DFT results

formula  symmetry  functional  result
TiGeO4  Cmcm  r²SCAN  conventional cell volume (24 atoms) 278.4 Å³; volume per atom 11.60 Å³
KBrCl2  Pa-3  r2SCAN+rVV10  conventional cell volume 467.0 Å³; number of formula units Z 4
Dy5Ge3B  P63/mcm  r²SCAN  conventional cell volume 406.6 Å³; number of formula units Z 2; volume per atom 22.59 Å³
Dy15AsO24  P1  r²SCAN  conventional cell volume 597.6 Å³; number of atoms in the cell 40
ScBi2TiO6  R3  GGA-PBEsol  conventional cell volume (hexagonal axes) 380.3 Å³; number of atoms in the cell 30; volume per atom 12.68 Å³
BaBC7  Amm2  PET-OMAD-S (machine-learned potential)  conventional cell volume (Z = 2) 232.1 Å³
GaAl2N3  P-3m1  MS-PBEl  conventional cell volume (Z = 1) 52.62 Å³; volume per atom 8.770 Å³
InGa2P3  Cmc21  PET-OMAD-S (machine-learned potential)  conventional cell volume 522.5 Å³; number of atoms in the cell 24; volume per atom 21.77 Å³
AgBrCl  P21/m  r2SCAN+D3(BJ)  conventional cell volume 154.0 Å³; number of formula units Z 2
ZrScInC  P-6m2  r²SCAN  conventional cell volume (8 atoms) 147.8 Å³; volume per atom 18.48 Å³
LaOs5B4  P2/m  GGA-PBE  conventional cell volume (10 atoms) 127.5 Å³
CdHgS2  R3m  GGA-PBEsol  conventional cell volume (hexagonal axes) 301.2 Å³; number of atoms in the cell 12; volume per atom 25.10 Å³
Pb3SnSe4  Pmm2  r²SCAN  conventional cell volume 233.5 Å³; number of atoms in the cell 8
HfNb5Pd4Al6  Amm2  r²SCAN  conventional cell volume (32 atoms) 545.6 Å³
Fe3GaN  Cmcm  MACE-MPA-0 (machine-learned potential)  conventional cell volume (Z = 4) 214.6 Å³; volume per atom 10.73 Å³
HgCl  Pm-3m  r2SCAN+D3(BJ)  conventional cell volume (2 atoms) 45.96 Å³
Sr3O2  Fddd  r²SCAN  conventional cell volume (Z = 16) 1838 Å³
Al3Si9O3N13  P63/m  r²SCAN  conventional cell volume (56 atoms) 595.8 Å³
LaIrO3  Pnma  r2SCANh  conventional cell volume 252.8 Å³; number of formula units Z 4
GaAl3As4  P-4m2  PET-OMAD-S (machine-learned potential)  conventional cell volume 182.9 Å³; number of formula units Z 1
TlCl  Pm-3m  HSE  conventional cell volume (Z = 1) 58.48 Å³; volume per atom 29.24 Å³
GaHfS3  P-3m1  r2SCAN+rVV10  conventional cell volume 441.4 Å³; number of formula units Z 4
germanium  C2/m  r²SCAN  conventional cell volume 380.7 Å³; number of atoms in the cell 16
SrCaPtZn  F-43m  HISS+SOC  conventional cell volume (Z = 4) 397.9 Å³; volume per atom 24.87 Å³